Calculated properties

Compound, Space group, Theory, Result
monoclinic La4TcCl5, "C2/m, #12", r2SCAN+rVV10, energy above hull 34 meV/atom; cohesive energy 4.93 eV/atom; states at Fermi level 0.32 per eV per atom; unenhanced Sommerfeld coefficient 7.6 mJ/(mol K²); density 4.61 g/cm³
monoclinic Y4CS, "P2/m, #10", r²SCAN, energy above hull 58 meV/atom; cohesive energy 5.48 eV/atom; states at Fermi level 0.40 per eV per atom; unenhanced Sommerfeld coefficient 5.58 mJ/(mol K²); density 4.46 g/cm³
hexagonal YZnGa, "P6_3/mmc, #194", r²SCAN, energy above hull 24 meV/atom; cohesive energy 3.46 eV/atom; states at Fermi level 0.39 per eV per atom; unenhanced Sommerfeld coefficient 2.73 mJ/(mol K²); density 6.17 g/cm³
Ba9PdPt3, P21/m, r²SCAN, energy above hull 53 meV/atom; cohesive energy 3.60 eV/atom; states at Fermi level 0.65 per eV per atom; unenhanced Sommerfeld coefficient 20.0 mJ/(mol K²); density 5.48 g/cm³; formation energy with spin-orbit coupling -0.530 eV/atom
Y3RuIn3Si2, P-62m, r²SCAN, energy above hull 99 meV/atom; cohesive energy 4.58 eV/atom; states at Fermi level 0.32 per eV per atom; unenhanced Sommerfeld coefficient 6.84 mJ/(mol K²); density 6.53 g/cm³
tetragonal Ir2CuInB, "P4/mmm, #123", r²SCAN, energy above hull 88 meV/atom; cohesive energy 5.50 eV/atom; states at Fermi level 0.18 per eV per atom; unenhanced Sommerfeld coefficient 2.10 mJ/(mol K²); density 13.82 g/cm³; formation energy with spin-orbit coupling -0.127 eV/atom
cubic LaCr2Al20, "Fd-3m, #227", r²SCAN, energy above hull 4 meV/atom; cohesive energy 3.75 eV/atom; states at Fermi level 0.44 per eV per atom; unenhanced Sommerfeld coefficient 23.7 mJ/(mol K²); density 3.45 g/cm³
tetragonal VRh8, "I4/mmm, #139", r²SCAN, energy above hull 3 meV/atom; cohesive energy 5.55 eV/atom; states at Fermi level 0.94 per eV per atom; unenhanced Sommerfeld coefficient 19.89 mJ/(mol K²); density 11.85 g/cm³